Calculated properties

Task: estimate the r²SCAN result for ScGa2 (space group P6/mmm).
Answer: reflectance at 450 nm 57 %, reflectance at 550 nm 54 %, reflectance at 633 nm 54 % and reflectance at 650 nm 54 %

Task: estimate the r²SCAN result for Au7Cu2Pd3 (space group Fmmm).
Answer: reflectance at 450 nm 52 %, reflectance at 550 nm 56 %, reflectance at 633 nm 60 % and reflectance at 650 nm 61 %

Task: estimate the r²SCAN result for Au5AgCu4 (space group P4/mmm).
Answer: reflectance at 450 nm 51 %, reflectance at 550 nm 63 %, reflectance at 633 nm 74 % and reflectance at 650 nm 78 %

Task: estimate the r²SCAN result for In2LaGe (space group P4/mmm).
Answer: reflectance at 450 nm 67 %, reflectance at 550 nm 70 %, reflectance at 633 nm 73 % and reflectance at 650 nm 72 %